First-principles data

We ran HSE06 on α-germanium nitride and found that its calculated band gap is 3.8 eV.

When Nd2Pd2O7 (Fd-3m) is calculated with r²SCAN (remark: 4f levels left out), the calculated band gap is 0.9 eV.

When the (100) surface of Fe2ZrSi2 (I4/mmm) (5.7 Å film) is calculated with optB88-vdW, the calculated band gap is 0.0 eV.

We ran HSE06 on KLu2F7 (Cmmm) and found that its calculated band gap is 8.6 eV.

When Lu4CS2 (#65) is calculated with HSE06, the calculated band gap is 0.0 eV.

We ran GW (G₀W₀@r2SCAN) on InAlO3 (#161) ((0001) in-plane biaxial strain of -0.5%) and found that its calculated band gap is 4.6 eV.

We ran HSE06 on KEuPO4 (#62) and found that its calculated band gap is 3.4 eV.

When CdAsP (#24) is calculated with DD-r2SCANH with spin-orbit coupling, the calculated band gap is 1.2 eV.